Simulation summary

With DFT (r2SCAN), we obtain for tetragonal YZrRu2(2 1 2) surface (P4/mmm, tetragonal) a surface energy of 2.11 J/m². With DFT (r2SCAN), we obtain for the (20-21) surface of Ti3N (P63/mmc) a surface energy of 2.21 J/m².